When Sr3Ag3Zn2 (space group Cmcm) is calculated with r2SCAN, the Im ε_inter at ħω = 3 eV is 3.9 and the Im ε_inter at ħω = 5 eV is 2.9. We ran r2SCAN on Y2RhAu (space group P4/mmm) and found that its Im ε_inter at ħω = 0.5 eV is 18, its Im ε_inter at ħω = 0.75 eV is 11, its Im ε_inter at ħω = 1 eV is 14, its Im ε_inter at ħω = 1.25 eV is 16, its Im ε_inter at ħω = 1.5 eV is 12 and its Im ε_inter at ħω = 2 eV is 7.8. When Zr2Ni4AlSi3 (space group P-4m2) is calculated with r2SCAN, the Im ε_inter at ħω = 3 eV is 15 and the Im ε_inter at ħω = 5 eV is 9.3. When Hf4AgSi4 (space group C2/m) is calculated with r2SCAN, the Im ε_inter at ħω = 0.5 eV is 23, the Im ε_inter at ħω = 0.75 eV is 29, the Im ε_inter at ħω = 1 eV is 34, the Im ε_inter at ħω = 1.25 eV is 32, the Im ε_inter at ħω = 1.5 eV is 26 and the Im ε_inter at ħω = 2 eV is 18.